When sodium tungsten sulfide (NaW2S4) (space group P2/m) is calculated with r2SCAN, the unit-cell volume is 135.5 Å³ and the number of formula units Z is 1.
We ran PBE+D3 on scheelite-type CaMoO4 and found that its unit-cell volume (Z = 4) is 313.4 Å³.